the learned potential PET-MAD, at its own relaxed structure and not DFT's run on SrBiSb [I4/mmm] finished: volume V from ML-potential-only geometry optimization = 35.23 Å³/atom, formation energy (MLIP relaxation, no DFT) = -0.667 eV per atom, ML-potential energy above competing phases at the potential's own optimised structure = 120 meV/atom